DFT results

Q: What does r²SCAN give for Ca2Co7 (space group R-3m)?
A: The Co 3d orbital occupancy per atom is 7.8 and the band center ε_3d − EF of occupied Co states is -2.72 eV.

Task: estimate the r²SCAN+U result for CaCuGeO4·H2O (space group P2_1/c).
Answer: Cu 3d orbital occupancy per atom 9.2, normalized first moment of the occupied Cu 3d projected density of states about the VBM -3.30 eV, Ge 4s orbital occupancy per atom 0.5, normalized first moment of the occupied Ge 4s projected density of states about the VBM -6.99 eV, Ge 4p orbital occupancy per atom 1.0 and normalized first moment of the occupied Ge 4p projected density of states about the VBM -3.98 eV

Q: What does r²SCAN give for LiNbO3-type ZnGeO3 (space group R3c)?
A: The Zn 3d orbital occupancy per atom is 9.9, the normalized first moment of the occupied Zn 3d projected density of states about the VBM is -4.25 eV, the Ge 4s orbital occupancy per atom is 0.6, the normalized first moment of the occupied Ge 4s projected density of states about the VBM is -8.12 eV, the Ge 4p orbital occupancy per atom is 1.0 and the normalized first moment of the occupied Ge 4p projected density of states about the VBM is -5.25 eV.

Q: What does r²SCAN give for YLaSb2O8 (space group I-4)?
A: The Sb 5s orbital occupancy per atom is 0.7, the normalized first moment of the occupied Sb 5s projected density of states about the VBM is -6.96 eV, the Sb 5p orbital occupancy per atom is 1.1, the normalized first moment of the occupied Sb 5p projected density of states about the VBM is -3.74 eV, the O 2p orbital occupancy per atom is 4.9 and the normalized first moment of the occupied O 2p projected density of states about the VBM is -1.80 eV.